DFT results

Within DFT-r2SCAN, WFe5Al2 (I4/mmm) is found to have a Fermi-level density of states g(E_F) in the presence of SOC of 0.65 per eV per atom and a cohesive energy E_c including the spin-orbit interaction of 4.75 eV atom⁻¹.
A vacant O site in Al2Ge2O7 (C2/c) (site 4e at 0 0.67 0.25) was studied in DFT-HSE06, where its (2+/0) CTL above the VBM equals 2.32 eV, its (2+/0) CTL below the CBM equals 3.30 eV, its (0/-) CTL above the VBM equals 5.20 eV and its (0/-) CTL below the CBM equals 0.42 eV.